When BiGeS4Sb (I-4m2) is calculated with WC, the volume of the conventional unit cell is 328.3 Å³ and the number of atoms in the cell is 14.

When KMnI3 (Pnma) is calculated with HSE06 hybrid DFT, the cell volume is 743.4 Å³ and the number of formula units Z is 4.

When C13H12N4O2S2 (P-1) is calculated with r2SCAN+rVV10, the volume of the unit cell is 653.4 Å³ and the number of atoms in the cell is 66.

We ran r2SCAN meta-GGA on MgNb6O16 (P1) and found that its unit-cell volume (23 atoms) is 276.0 Å³ and its volume per atom is 12.00 Å³.

We ran PET-OMat-S (machine-learned potential) on AlPt2Sc3 (Immm) and found that its volume of the conventional unit cell (12 atoms) is 230.4 Å³ and its volume per atom is 19.20 Å³.

When Cr3Ir (Pm-3n) is calculated with r2SCAN-L, the cell volume (8 atoms) is 98.40 Å³.

We ran rev-vdW-DF2 on SSeSn (P-3m1) and found that its volume of the unit cell (Z = 4) is 289.1 Å³ and its volume per atom is 24.09 Å³.

When BaLi2O4Ti (I-42m) is calculated with sX-LDA, the unit-cell volume is 197.6 Å³ and the number of atoms in the cell is 16.